First-principles data

Cs2NaYCl6 [Fm-3m], (100) surface, ending in half a plane of Cs2Cl2 over NaYCl4, from the bulk band edges; r2SCAN+rVV10; E_vac − E_CBM 0.87 eV
monoclinic Y₂Cu₂Ga [C2/c], (010) facet, slab thickness = 5.4 Å; PET-MAD-S 1.6 (machine-learned potential); surface energy 1.27 J m-2